Calculated properties

With BEEF-vdW, we obtain for monoclinic MgCd3SeTe2S in Pm a volume of the unit cell of 256.3 Å³ and a number of formula units Z of 1.
With SevenNet-l3i5+D3(BJ) (machine-learned potential), we obtain for triclinic Sr2LaRuO6 in P-1 (remark: not the ground state) a unit cell volume (Z = 1) of 148.2 Å³.